Simulation summary

hybrid DFT (HSE06) gives ZrFeIrAl (space group No. 216) a high-frequency dielectric constant of 19.4, an optical refractive index of 4.40, a n_max − n_min of 0.000, a below-bandgap Fresnel reflectance of 0.396 and an electronic dipole polarizability of 12.1 Å³ per formula unit.
r²SCAN + spin-orbit coupling predicts that Na2Mn2(C2O4)(SO3)2·2H2O (space group No. 15) has a magnetic anisotropy constant K of 0.028 MJ/m³ and a magnetic anisotropy ΔE of 0.024 meV per magnetic atom.
r²SCAN+rVV10 predicts that a-Si₃₆.₆Ca₂.₈O₂₉.₇N₃₀.₉ (remark: a learned potential made the glass) has a mass density of 2.701 g/cm³, a Young's modulus E of 141.693 GPa, a mean number of nearest neighbours around a cation of 4.146, an average distance between bonded atoms of 1.780 Å and a formation energy E_f of -1.920 eV atom⁻¹.
DFT-LDA predicts that HfTiZr4Si4 (space group No. 83) has a calculated E_gap of 0.00 eV.
HSE06 + spin-orbit coupling predicts that Ag5AsSe4 (space group No. 1) has a thermopower S (undoped, T = 900 K) of -442 μV/K.
r²SCAN+rVV10 gives Bi2Sb2Te3 (space group No. 166) a bulk resistivity times mean free path along the axis where the product is largest of 769 ×10⁻¹⁶ Ω m².
HSE06 + spin-orbit coupling gives holes in Cd(CH4N2S)2(SCN)2·2H2O (space group P-1) (remark: The holes are so heavy that they may hop rather than move in bands, which the calculation assumes) a largest ratio of power factor to scattering time at room temperature of 5.0 ×10¹⁰ W/(m K² s), a largest ratio of power factor to scattering time at 600 K of 3.9 ×10¹⁰ W/(m K² s) and a largest ratio of power factor to scattering time at 900 K of 3.3 ×10¹⁰ W/(m K² s).
DFT (r2SCAN) gives CdAl4As4Se (space group R3m) a maximum TSM electromechanical coupling k² of 0.0 %, a maximum e_31,f of 0.02 C/m² and a highest figure of merit for piezoelectric energy harvesting of 0 GPa.
r²SCAN+rVV10 gives K2NaAlP2 (101) (space group No. 72) (P termination above K2NaAl) a calculated surface electronic gap of 1.57 eV.
DFT (r2SCAN) gives CaYIn4 (space group No. 47) a DOS at E_F of 0.45 per eV per atom.
r²SCAN+U gives CsV2WO8 (space group No. 164) a mean Bader effective charge Q_B of Cs of 0.92 e, a mean Bader effective charge Q_B of V of 2.26 e, a mean Bader effective charge Q_B of W of 3.11 e and a mean Bader effective charge Q_B of O of -1.07 e.
r²SCAN+rVV10 with HSE06 band edges predicts that Ga on Ge's site in Ge2SeS (space group Pmc21) (site 2b at 0.5 0.36 0.25) has a N_unpaired (q = +1) of 0.00, a N_unpaired (q = 0) of 1 and a N_unpaired (q = -1) of 0.00.
r²SCAN+U predicts that FeSbO2F2 (space group No. 15) (300 K) has a third-order anharmonic force in classically sampled thermal configurations as a percent of the harmonic force of 16, a percentage contribution of four-phonon processes to the scattering of heat-carrying phonons of 6 and a tunnelling contribution as a percentage of thermal conductivity of 6.
r²SCAN+rVV10 shifted to the HSE06 gap gives BaYAuTe3 (space group Pnma) a n(0) of 2.98, a high-frequency dielectric constant of 8.88, a n(589 nm) of 3.49, a Δn(λ → ∞) of 0.081, a Δn(589 nm) of 0.106 and a direct absorption onset at α = 1 μm⁻¹ of 1.82 eV.
DFT (r2SCAN) predicts that Ba3Ta5O15 (space group No. 127) has an E_form of -3.27 eV atom⁻¹.
r²SCAN+rVV10 predicts that La2SI2 (space group No. 166) has an absorptive part of the interband relative permittivity at 3 eV of 2.5 and an absorptive part of the interband relative permittivity at 5 eV of 5.5.
DD-RSH-CAM gives Pb vacancy in Pb(OH)I (space group Pnma) a (2+/0) defect level above the top of the valence band of 0.76 eV, a (2+/0) defect level below the bottom of the conduction band of 3.47 eV, a (0/2-) defect level above the top of the valence band of 1.05 eV and a (0/2-) defect level below the bottom of the conduction band of 3.18 eV.
r²SCAN + spin-orbit coupling gives n-type conduction in Sr3SeO6 (space group No. 14) a maximum PF/τ at room temperature with a Seebeck coefficient of at least 100 μV/K in magnitude of 12 ×10¹⁰ W/(m K² s).
DFT (r2SCAN) predicts that Ag2GeO2F2 (space group No. 12) has a ΔE(VB1–VB2) of 0.12 eV.
DFT (r2SCAN) gives SrRuF6 (space group No. 5) a C11 of 87.1 GPa, a C12 of 29.9 GPa, a C13 of 31.1 GPa, a C22 of 45.9 GPa, a C23 of 35.5 GPa and a C33 of 71.1 GPa.
DFT (r2SCAN) gives Ba2SrTi3O9 (space group Amm2) (-4.5% biaxial strain in the (010) plane) an electron effective mass m* of 0.77 m_0.
DFT (r2SCAN) gives Pt4Cu5Al (space group No. 2) a C11 of 315 GPa, a C12 of 139 GPa, a C13 of 158 GPa, a C22 of 308 GPa, a C23 of 155 GPa and a C33 of 308 GPa.
r²SCAN+rVV10 predicts that RbCdScCl6 (space group P-31c) has a main component V_zz of the EFG tensor at Sc of -0.29 ×10²¹ V/m², an electric field gradient asymmetry η at the scandium nucleus of 0.00, a Sc NQCC (absolute value) of 1.53 MHz, a highest Sc NQR frequency of 0.327 MHz, a main component V_zz of the EFG tensor at Cl of -5.95 ×10²¹ V/m² and an electric field gradient asymmetry η at the chlorine nucleus of 0.50.
r²SCAN+D3(BJ) gives PNO2Br6 (space group C2/m) a minimum optical phonon frequency ω_min at the Γ point (imaginary modes negative) of -303.7 cm⁻¹.
DFT (r2SCAN) predicts that Nb14RhIr (space group No. 65) has a cell volume per atom of 17.4 Å³/atom.
DFT (r2SCAN) predicts that YAm6O12 (space group R-3) has a magnetic moment of 1.74 Bohr magnetons per atom.
r²SCAN+rVV10 predicts that Bi4MgTe7 (space group No. 164) has a κ_lat along the a axis at room temperature from the phonon Boltzmann equation in r2SCAN of 1.81 W/(m K), a κ_ph(300 K) parallel to b from the Peierls–Boltzmann equation at the r²SCAN level of 1.81 W/(m K), a κ_L,c(300 K) from DFT (r2SCAN) + phonon BTE of 0.49 W/(m K), a mean free path above which phonons carry half of the heat at room temperature (Boltzmann transport, r²SCAN) of 22.6 nm, an isotopically pure average lattice thermal conductivity at room temperature (r2SCAN, BTE) of 1.38 W/(m K) and a Γ_4ph/Γ_total of heat-carrying phonons at room temperature (r2SCAN, BTE) of 7.8 %.
DFT (r2SCAN) gives SrLaMnSbO6 (space group No. 4) a bulk elastic modulus of 144 GPa.
DFT (r2SCAN) gives BaNi2Al (space group No. 11) a largest site-resolved magnetic moment of 0.05 Bohr magnetons, a saturation magnetization of 0.00 T, a modulus of the electron spin polarization P(E_F) of 0.00 % and a ferromagnetic stabilization energy relative to the lowest competing magnetic order of -8 meV per magnetic atom.
DFT (r2SCAN) predicts that LaYAl (space group No. 107) has an average volume of lanthanum atoms by Bader partitioning of 30.7 Å³, an average volume of yttrium atoms by Bader partitioning of 25.5 Å³ and an average volume of aluminum atoms by Bader partitioning of 31.8 Å³.
DFT (r2SCAN) predicts that HfVCo (space group No. 74) has a Drude plasma energy ħΩ_p of 3.47 eV, a root-mean-square Fermi velocity of 3.12 ×10⁵ m/s, a resistivity–mean free path product (ρλ) of 13.7 ×10⁻¹⁶ Ω m², an ω_p,min of 3.20 eV, a highest plasma frequency ω_p in any direction of 3.74 eV and a ρ × λ (best axis) of 11.3 ×10⁻¹⁶ Ω m².
DFT (r2SCAN) gives Ac2MgH8 (space group No. 44) an E_form of -0.53 eV atom⁻¹.